When monoclinic Gd₂Ge₂O₇ in C2/m, monoclinic is calculated with HSE06, the theoretical band gap is 5.8 eV.
We ran PBEsol0+SOC on MgCd4O5 in I-4 and found that its theoretical band gap is 2.2 eV.
We ran HSE06 on monoclinic Ba₂CrUS₆ in C2/m, monoclinic and found that its theoretical band gap is 1.7 eV.
When a random substitutional alloy of Al₀.₆₃₃In₀.₃₆₇N in P6₃mc, hexagonal is calculated with HSE06, the theoretical band gap is 3.0 eV.
When monoclinic CsAgDyCl₅ in C2/c, monoclinic is calculated with HSE06 (remark: 4f levels left out), the theoretical band gap is 4.8 eV.
When triclinic ordered YAl₀.₅In₀.₅Br₄ in P1̄, triclinic (with the lattice vectors of Y₂AlInI₈) is calculated with SCAN, the theoretical band gap is 2.4 eV.
When MoFe2Ru3 in R-3m is calculated with r²SCAN, the theoretical band gap is 0.0 eV.
When orthorhombic Sr₃PbSe₄ in Pmmm, orthorhombic is calculated with HSE06, the theoretical band gap is 2.5 eV.